DFT results

monoclinic Ag3Cr2TiSe6 (C2/m) by r2SCAN meta-GGA => net magnetic moment 5.00 μB/formula unit
orthorhombic Li5Ti3O8 (F222) by r2SCAN meta-GGA => net magnetic moment 0.00 μB per formula unit